Simulation summary

crystal & symmetry & functional & calculated volume deformation potential aV of the bandgap [eV] & dE_g/dP [meV per GPa] & calculated derivative of the smallest direct bandgap with respect to ln V [eV] \\
\hline
Pt2PdNiS4 & Cmmm & r2SCAN+rVV10 & -0.40 & 3.2 & -0.40 \\